## cubic Y2C3 (space group I-43d)
DFT-r2SCAN results
transmittance of daylight through a film 10 nm thick: 48 %
plasmonic quality −ε1/ε2 at 633 nm: 0.97
reflectance at 633 nm: 67 %
contrast of the reflectance between polarisations at 633 nm: 0 points